Simulation summary

r2SCAN meta-GGA run on BiIn3S4 in Cc (remark: signs depend on the cell's orientation) finished: NLO coefficient d11 = 58.2 pm/V, NLO coefficient d33 = 48.7 pm/V, NLO coefficient d13 = -31.2 pm/V, NLO coefficient d31 = 28.0 pm/V, NLO coefficient d12 = -15.7 pm/V, NLO coefficient d32 = -10.7 pm/V
HSE06 hybrid DFT run on diamond cubic elemental silicon in Fd-3m, substitutional platinum atom adjacent to a substitutional selenium atom (Pt_Si–Se_Si) finished: M_tot (q = +2) = 0 μ_B, M_tot (q = +1) = 1 μ_B